Calculated properties

GGA-PBEsol gives La₂Co₂Ga [R-3m] a unit cell volume (hexagonal axes) of 366.5 Å³ and a number of atoms in the cell of 15.
r2SCAN meta-GGA gives Al₆ON₃ [P3m1] a unit cell volume (10 atoms) of 131.4 Å³ and a volume per atom of 13.14 Å³.
PET-OMat-S (machine-learned potential) predicts that Ni₂AgPt₄ [Imm2] has a unit cell volume of 205.3 Å³ and a number of atoms in the cell of 14.
rev-vdW-DF2 gives HBr phase III [Cmc2₁] a unit cell volume of 178.1 Å³, a number of formula units Z of 4 and a volume per atom of 22.27 Å³.
MACE-MPA-0+D3(BJ) (machine-learned potential) gives TiYAl2O6 [Imm2] a unit cell volume of 193.8 Å³, a number of atoms in the cell of 20 and a volume per atom of 9.692 Å³.
r2SCAN+U+rVV10 predicts that VSBr3 [Cmm2] has a unit cell volume of 545.2 Å³ and a number of atoms in the cell of 20.
r2SCAN meta-GGA gives YCu₃Ge₂ [P4/nmm] a unit cell volume (24 atoms) of 380.2 Å³ and a volume per atom of 15.84 Å³.
GGA-PBEsol gives CdSnO₃ [R32] a unit cell volume (hexagonal axes, Z = 6) of 388.9 Å³.
GGA-PBE predicts that Pt₂MnGa [Fm-3m] has a unit cell volume (Z = 4) of 240.8 Å³.
PET-MAD-S 1.6 (machine-learned potential) predicts that YAu₄Zn₃ [R-3m] has a unit cell volume (hexagonal axes) of 430.6 Å³, a number of formula units Z of 3 and a volume per atom of 17.94 Å³.
GGA-PBEsol gives GaSc₂Al₂N₅ [C2] a unit cell volume of 241.3 Å³ and a number of formula units Z of 2.
r2SCAN meta-GGA gives CdAlGe₃Si₃AsS [R3m] a unit cell volume (hexagonal axes) of 669.3 Å³, a number of formula units Z of 3 and a volume per atom of 22.31 Å³.
GGA-PBEsol gives TaNbC2 [P-6m2] a unit cell volume (4 atoms) of 51.46 Å³.
PET-OMat-S (machine-learned potential) gives CoAl₅ [P-3m1] a unit cell volume of 90.17 Å³ and a number of atoms in the cell of 6.
r2SCAN+U gives CsHg₂UI₆ [R-3] a unit cell volume (hexagonal axes) of 1507 Å³ and a number of atoms in the cell of 30.
r2SCAN+rVV10 predicts that In₄C₆Te₅ [P3] has a unit cell volume of 735.9 Å³ and a number of atoms in the cell of 30.
rigid-ion Morse (force field) predicts that SrZrO3 [P4/mbm] has a unit cell volume (Z = 2) of 141.2 Å³.
r2SCAN meta-GGA predicts that MgScAlO₄ [P2/m] has a unit cell volume of 149.8 Å³ and a number of formula units Z of 2.
PET-MAD-S 1.6 (machine-learned potential) gives S [P3₁21] a unit cell volume (3 atoms) of 82.88 Å³.
MACE-MPA-0 (machine-learned potential) predicts that CdSbO₂Cl [P2₁/m] has a unit cell volume (10 atoms) of 186.1 Å³.
GGA-PBE gives Cs2NaBiO4 [P21/m] a unit cell volume of 370.7 Å³ and a number of atoms in the cell of 16.
MACE-MPA-0 (machine-learned potential) predicts that SrPdO₃ [Cmcm] has a unit cell volume of 254.4 Å³ and a number of atoms in the cell of 20.
GGA-PBE predicts that NiMo₃Te₄ [P-1] has a unit cell volume of 371.8 Å³ and a number of formula units Z of 2.
DFT-LDA gives SbS [P-3m1] (remark: doubtful: it relaxed to a cell whose proportions differ from the given one's by over 8%) a unit cell volume (Z = 6) of 289.1 Å³.